Simulation summary

We ran r2SCAN with HSE06 band edges on a Fe3Sn/ZnO (0001) stack (remark: this method failed its lab check) and found that its hole barrier is 2.54 eV.
When a PtRe gate on amorphous Al2O3 is calculated with r2SCAN with HSE06 band edges (remark: a learned potential made the glass; doubtful), the hole barrier is 3.49 eV.
We ran r2SCAN with hybrid band edges on GaN covered by amorphous Ga0.7In0.3O1.09N0.27 (remark: a learned potential made the glass) and found that its hole barrier is 0.243 eV.
When a Pd (111) contact to 1L-BiOCl is calculated with r2SCAN+rVV10 with HSE06 band edges (remark: this method failed a lab check: a barrier's change between two contacts, against spectra), the hole barrier is 3.46 eV.
We ran r2SCAN with HSE06 band edges on a crystalline HfMoC2 gate on amorphous Al2O3, with 4.5 interfacial O atoms per nm² (remark: a learned potential made the glass; doubtful) and found that its hole barrier is 4.19 eV.
When GaN covered by amorphous Sc0.7Zr0.3O1.2N0.3 is calculated with r2SCAN with hybrid band edges (remark: a learned potential made the glass), the hole barrier is 0.063 eV.
We ran r2SCAN with HSE06 band edges on an IrMn gate on amorphous SiO2 (remark: a learned potential made the glass; doubtful) and found that its hole barrier is 4.59 eV.
When largely disordered AuCr on amorphous Al2O3 is calculated with r2SCAN with HSE06 band edges (remark: a learned potential made the glass; doubtful), the hole barrier is 4.19 eV.